Calculated properties

Q: What does r²SCAN + SOC give for hole carriers in CuH10C10P2O2I (#5)?
A: The highest power factor over relaxation time (300 K) is 9.7 ×10¹⁰ W/(m K² s), the highest power factor over relaxation time (600 K) is 12 ×10¹⁰ W/(m K² s) and the highest power factor over relaxation time (900 K) is 12 ×10¹⁰ W/(m K² s).

Task: estimate the r2SCAN result for Y2Se3 (#206).
Answer: volume 29 Å³ per atom

Task: estimate the r²SCAN+U result for KTlPuBr6 (#163).
Answer: nearest neighbours (Pu–Br) 2.77 Å, nearest neighbours (K–Br) 3.29 Å and nearest neighbours (Tl–Br) 3.33 Å

Task: estimate the rev-vdW-DF2 result for V2Sn2S3Se5 (P3m1) (no spin).
Answer: lattice constant a 3.561 Å, lattice constant c 23.82 Å, density 5.271 g/cm³ and mean distance to the nearest neighbour 2.557 Å